DFT results

When C14 Laves phase DyMg2 [P63/mmc] is calculated with r2SCAN, the NN Mg–Mg separation is 2.94 angstrom and the Dy–Mg nearest-neighbor distance is 3.52 angstrom.